Al₂Ca₃As₄ (C2/c) (at T = 600 K) was studied in r²SCAN, where its cubic forces at classical thermal displacements percent of harmonic equals 26, its four phonon percent of heat carrying phonons scattering equals 26 and its tunnelling percent of conductivity equals 28. ordered GaSb₀.₅P₀.₅ (I4̄2d) (at T = 600 K) was studied in r²SCAN, where its cubic forces at classical thermal displacements percent of harmonic equals 24, its four phonon percent of heat carrying phonons scattering equals 23 and its tunnelling percent of conductivity equals 1. Within r2SCAN+U, Sr2YFeO5 (Cmc21) (at 300 K) is found to have a cubic forces at classical thermal displacements percent of harmonic of 17, a four phonon percent of heat carrying phonons scattering of 10 and a tunnelling percent of conductivity of 10. Ga₄CdSb₄S (R3m) (at T = 600 K) was studied in r2SCAN+rVV10, where its cubic forces at classical thermal displacements percent of harmonic equals 26, its four phonon percent of heat carrying phonons scattering equals 28 and its tunnelling percent of conductivity equals 2. Within r²SCAN, HfBa₆O₈ (Fm3̄m) (at T = 300 K) is found to have a cubic forces at classical thermal displacements percent of harmonic of 18, a four phonon percent of heat carrying phonons scattering of 12 and a tunnelling percent of conductivity of 21. Within r²SCAN, brown phase CuNd₂BaO₅ (at T = 300 K) is found to have a cubic forces at classical thermal displacements percent of harmonic of 15, a four phonon percent of heat carrying phonons scattering of 8 and a tunnelling percent of conductivity of 12. Within r2SCAN+rVV10, SrBa₂S₃ (P3̄m1) (at T = 300 K) is found to have a cubic forces at classical thermal displacements percent of harmonic of 18, a four phonon percent of heat carrying phonons scattering of 6 and a tunnelling percent of conductivity of 2. Within r²SCAN, V₃Se₄ (C2/m) (at T = 600 K) is found to have a cubic forces at classical thermal displacements percent of harmonic of 24, a four phonon percent of heat carrying phonons scattering of 8 and a tunnelling percent of conductivity of 5. Within r²SCAN, MgCaGe (Pnma) (at T = 600 K) is found to have a cubic forces at classical thermal displacements percent of harmonic of 25, a four phonon percent of heat carrying phonons scattering of 11 and a tunnelling percent of conductivity of 10. Within r2SCAN+rVV10, GaSiSe (R3̄m) (at T = 600 K) is found to have a cubic forces at classical thermal displacements percent of harmonic of 22, a four phonon percent of heat carrying phonons scattering of 18 and a tunnelling percent of conductivity of 1. Within r²SCAN, ordered In₀.₂₅Al₀.₇₅As (P4̄3m) (at T = 300 K) is found to have a cubic forces at classical thermal displacements percent of harmonic of 16, a four phonon percent of heat carrying phonons scattering of 13 and a tunnelling percent of conductivity of 1. Within r2SCAN+rVV10, Au₃Pr₃Sb₄ (I4̄3d) (at T = 600 K) is found to have a cubic forces at classical thermal displacements percent of harmonic of 27, a four phonon percent of heat carrying phonons scattering of 8 and a tunnelling percent of conductivity of 17. Zr₄Sr₄O₁₁ (P1) (at T = 300 K) was studied in r²SCAN, where its cubic forces at classical thermal displacements percent of harmonic equals 15, its four phonon percent of heat carrying phonons scattering equals 14 and its tunnelling percent of conductivity equals 32. double perovskite NbCoSr₂O₆ (Fm3̄m) (at T = 300 K) was studied in r2SCAN+U, where its cubic forces at classical thermal displacements percent of harmonic equals 13, its four phonon percent of heat carrying phonons scattering equals 19 and its tunnelling percent of conductivity equals 7. Within r²SCAN, Cr₂Sr₅N₆ (C2/c) (at T = 300 K) is found to have a cubic forces at classical thermal displacements percent of harmonic of 15, a four phonon percent of heat carrying phonons scattering of 18 and a tunnelling percent of conductivity of 24. Cu₃Ti (Pmmn) (at T = 600 K) was studied in r²SCAN, where its cubic forces at classical thermal displacements percent of harmonic equals 24, its four phonon percent of heat carrying phonons scattering equals 17 and its tunnelling percent of conductivity equals 12.